Q: What does r²SCAN + SOC give for free holes in tetragonal NaZnP (#129) (remark: The undoped crystal's own electrons and holes change the coefficient by 10 μV/K or more up to 10¹⁸ per cm³ at 900 K, and the second set's often at heavier doping and lower temperature too. Those values hang on the gap, and on giving electrons and holes the same relaxation time. r2SCAN usually makes a gap too narrow. HSE06 gives these bands a gap of 1.75 eV)?
A: The absolute Seebeck coefficient S(T = 300 K) at doping level N = 1e+18 cm⁻³ is 584 μV K⁻¹, the absolute Seebeck coefficient S(T = 300 K) at doping level N = 1e+19 cm⁻³ is 387 μV K⁻¹, the absolute Seebeck coefficient S(T = 300 K) at doping level N = 1e+20 cm⁻³ is 200 μV K⁻¹ and the absolute Seebeck coefficient S(T = 300 K) at doping level N = 1e+21 cm⁻³ is 67 μV K⁻¹.